DFT results

| Compound | Space group | Theory | Result |
|---|---|---|---|
| yttrium lutetium boride YLu3B4 | Cm | PET-OMAD-S (machine-learned potential) | unit cell volume 257.1 Å³; number of formula units Z 2 |
| lithium gallium selenide LiGaSe2 | P-4m2 | GGA-PBEsol | unit cell volume (4 atoms) 90.81 Å³ |
| hafnium vanadium nitride HfVN2 | P-6m2 | SevenNet-0 (machine-learned potential) | unit cell volume (4 atoms) 40.98 Å³ |
| Sb2O3 | P21/c | rVV10 | unit cell volume (Z = 4) 336.1 Å³ |
| sodium lithium tin oxide Na2Li2SnO4 | C2/m | DFT-LDA | unit cell volume 208.0 Å³; number of atoms in the cell 18 |
| W3NbS2Se4Te2 | P3m1 | rev-vdW-DF2 | unit cell volume 255.5 Å³; number of atoms in the cell 12 |
| FeHg7As8P8 | P1 | r²SCAN+rVV10 | unit cell volume (24 atoms) 557.8 Å³ |
| gadolinium ytterbium aluminum oxide GdYbAl2O6 | P-3m1 | MACE-MPA-0+D3(BJ) (machine-learned potential) | unit cell volume (Z = 1) 119.5 Å³ |
| Y-Rh-Pd compound Y10Rh3Pd27 | I4/m | GGA-PBEsol | unit cell volume (160 atoms) 2658 Å³ |
| gallium selenide GaSe | C2/m | r²SCAN+rVV10 | unit cell volume 592.1 Å³; number of formula units Z 12; volume per atom 24.67 Å³ |
| InB5N4P2 | Amm2 | PBE+D3(BJ) | unit cell volume (Z = 2) 298.5 Å³ |
| Zr-Pt-In compound Zr6PtIn | Pm-3 | HSE12 | unit cell volume (8 atoms) 169.4 Å³ |
| ZrSi5Ge6 | Pmm2 | PET-OMAD-S (machine-learned potential) | unit cell volume (Z = 1) 268.7 Å³ |
| cadmium sulfide CdS | R3m | r²SCAN | unit cell volume (hexagonal axes) 457.1 Å³; number of atoms in the cell 18 |
| Pt-Co-Al compound PtCoAl2 | P4/mmm | GGA-PBE | unit cell volume (Z = 1) 52.91 Å³; volume per atom 13.23 Å³ |
| TaRu3 | Pm-3m | MS-PBEl | unit cell volume (Z = 1) 57.82 Å³ |
| beryllium zinc sulfide BeZnS2 | P-4m2 | OFR2 | unit cell volume (Z = 1) 66.81 Å³; volume per atom 16.70 Å³ |
| barium molybdenum arsenide BaMo2As2 | I4/mmm | RPBE | unit cell volume (Z = 2) 230.7 Å³ |
| lanthanum nickel manganese germanide La2Ni3MnGe4 | P-4m2 | PET-OMat-S (machine-learned potential) | unit cell volume 177.3 Å³; number of formula units Z 1; volume per atom 17.73 Å³ |
| cesium copper plutonium bromide Cs2CuPuBr6 | C2/m | r²SCAN+rVV10 | unit cell volume (Z = 2) 683.2 Å³ |
| Ti3S2Te4 | P3m1 | vdW-DF3-opt2 | unit cell volume (Z = 1) 218.3 Å³ |
| cadmium zinc oxide CdZnO2 | R3m | GGA-PBEsol | unit cell volume (hexagonal axes, 12 atoms) 167.0 Å³; volume per atom 13.92 Å³ |
| potassium nickel protactinium telluride KNiPaTe3 | P2_1/m | r²SCAN+rVV10 | unit cell volume (Z = 2) 379.0 Å³ |
| aluminum gallium arsenide Al2GaAs3 | Cmc2_1 | DFT-LDA | unit cell volume (24 atoms) 536.5 Å³ |